We ran DFT (r2SCAN) on tetragonal WPt6In in P4/mmm, #123 and found that its volume of the unit cell is 126.2 Å³ and its number of formula units Z is 1.
We ran DFT (r2SCAN) on Sr2Cu4InGe3 in P-4m2 and found that its volume of the unit cell (Z = 1) is 191.8 Å³ and its volume per atom is 19.18 Å³.
We ran r²SCAN+U on Ba8Co5Ge7O28 in P1 and found that its volume of the unit cell (Z = 1) is 781.9 Å³ and its volume per atom is 16.29 Å³.
When orthorhombic WAg3 in Pmmm, #47 is calculated with hybrid DFT (HSE06), the volume of the unit cell (Z = 1) is 67.78 Å³.
We ran DFT (r2SCAN) on orthorhombic Li3Sr2Ge5 in Ibam, #72 and found that its volume of the unit cell (40 atoms) is 827.2 Å³ and its volume per atom is 20.68 Å³.
We ran DFT (r2SCAN) on HfZn2 in P63/mmc and found that its volume of the unit cell (6 atoms) is 99.36 Å³.
We ran PBE+D3(BJ) on monoclinic HfSnCl8 in P2, #3 and found that its volume of the unit cell (Z = 1) is 272.6 Å³.
We ran HSE03 on hexagonal La3AuAl3Si2 in P-62m, #189 and found that its volume of the unit cell is 203.2 Å³ and its number of atoms in the cell is 9.